Simulation summary

AgAuO$_{2}$ (P2$_{1}$/m, #11), 2 + 2 superlattice by r²SCAN+D3(BJ) → mean distance from Au to its 2 nearest neighbours 2.026 Å, mean distance from Ag to its 2 nearest neighbours 2.058 Å